Au₂Ba₃Bi₂ (C2/m, No. 12) by r²SCAN+rVV10 → ε″ (interband, 0.5 eV) 13, ε″ (interband, 0.75 eV) 6.0, ε″ (interband, 1 eV) 10, ε″ (interband, 1.25 eV) 11, ε″ (interband, 1.5 eV) 9.4, ε″ (interband, 2 eV) 9.0
HgRuTh (Cmcm, No. 63) by r2SCAN → computed band-gap energy (incl. SOC) 0.00 eV
PdPtRhSn (Pmmm, No. 47) by r2SCAN → ε″ (interband, 0.5 eV) 22, ε″ (interband, 0.75 eV) 32, ε″ (interband, 1 eV) 43, ε″ (interband, 1.25 eV) 50, ε″ (interband, 1.5 eV) 44, ε″ (interband, 2 eV) 28
C₆H₆NBr (P2₁/m, No. 11) by r²SCAN+rVV10 → m_e*[100] 1.9 m0, electron m* (∥ b) 6.4 m0
O₄PbZr(001) surface (I4₁/a, No. 88) by r²SCAN+rVV10 (remark: about 0.8 eV less on a face of like energy) → semilocal electron affinity χ = E_vac − E_C 5.40 eV, surface ionisation energy I at the semilocal level 7.45 eV
HfPd2Cu (Pmmn) by r2SCAN → distance between the nearest hafnium and palladium atoms 2.71 Å, distance between the nearest palladium and copper atoms 2.73 Å
BaLuTe₂ (R3̄m, No. 166) by MACE-MPA-0 (machine-learned potential) → bulk modulus B 41 GPa
Mg₃MoN₄ (C2/m, No. 12) by r2SCAN → bulk modulus B 113 GPa
CrMnSi₂ (P2₁, No. 4) by r²SCAN+DMFT at 600 K with a fixed double counting → share of the density of states projected onto magnetic ions at the poorer gap edge in dynamical mean-field theory (0 if there is no gap or a wide band sets it) 0.00 %
PdSeTl (C2/m, No. 12) by r²SCAN+rVV10 → N(E_F) 0.12 per eV per atom
Pb3Ti2O7 (I4/mmm) by r2SCAN → ρ_calc 8.63 g/cm^3
tetragonal Cu₂HgSiTe₄(110) with a tetragonal LaCuOSe(100) overlayer by r²SCAN+rVV10 → work of separation per unit area 0.69 J m-2, shortest distance across the interface 2.30 Å, dipole-induced potential shift at the interface -1.25 eV
Al₂InN₅Sc₂ (C2/m, No. 12), (001) biaxial strain, ε = -1% by r2SCAN → unit-cell parameter a 10.05 Å, cell length b 3.076 Å, unit-cell edge length c 7.629 Å, ρ_calc 5.293 g/cm^3, average nearest-neighbour interatomic distance 2.103 Å, shortest N–X distance (X in the first shell) 2.049 Å
PbCoHBP2O9 (P-1) by r²SCAN+U → electron effective mass m_n* (density of states) 30 m0, electron effective density of states (Nc) at 300 K 4.2e+21 cm^-3, energy distance to the next-lowest conduction band with the same spin orientation 0.69 eV, m_h 10 m0, valence band DOS mass 8.9 m0, effective density of states at the valence band edge at 300 K 6.7e+20 cm^-3
terbium disulfide (TbS₂) (P4/nmm, No. 129) by r2SCAN → 5d-projected electron count per Tb site in the occupied bands 1.9, 3p-projected electron count per S site in the occupied bands 4.5, centroid of the occupied S 3p PDOS (E_F = 0) -3.41 eV
K2HfCl4Br2 (I4/m) by PBEsol → bulk modulus B 11 GPa